Simulation summary

Compound  Symmetry  Method  Result
RuNiGeSi  P21  PET-OMat-S (machine-learned potential)  unit cell volume 104.2 Å³; number of formula units Z 2
La4AsTe3  Cmmm  r2SCAN+rVV10  unit-cell volume 523.0 Å³; number of atoms in the cell 16